Calculated properties

According to r2SCAN, Hf2SeTe3 (Pm) has a volume of the unit cell of 187.2 Å³, a number of formula units Z of 1 and a volume per atom of 31.19 Å³.

At the HSE06 level, Ta2TiSi2C5 (P3m1) shows a cell volume of 123.0 Å³ and a number of formula units Z of 1.

At the optB88-vdW level, WNiB (Cmcm, orthorhombic) shows a unit-cell volume of 127.4 Å³, a number of atoms in the cell of 12 and a volume per atom of 10.62 Å³.

According to PBEsol, Zr4CAs4 (I4/mmm, tetragonal) has a conventional cell volume (18 atoms) of 463.2 Å³.